r²SCAN run on chalcopyrite BeSnN2 finished: r2SCAN E_g w/o SOC = 1.71 eV
r²SCAN run on LiAlP4O12 (Pbcn) finished: r2SCAN E_g w/o SOC = 6.72 eV
r²SCAN run on KZnSbS3 (P21/m) finished: r2SCAN E_g w/o SOC = 2.14 eV
r²SCAN run on C8H6BrIN2O3 (P-1) finished: r2SCAN E_g w/o SOC = 2.03 eV
r²SCAN run on LaAgSnTe3 (Cmcm) finished: r2SCAN E_g w/o SOC = 0.71 eV
r²SCAN run on CaCeY2N4 (P2/m) finished: r2SCAN E_g w/o SOC = 0.84 eV
r²SCAN run on Lu2S3 (R-3c) finished: r2SCAN E_g w/o SOC = 2.86 eV; vs experiment: band gap = 3.18 eV (corundum)
r²SCAN run on K3TlIn2Cl6 (C2/m) finished: r2SCAN E_g w/o SOC = 3.41 eV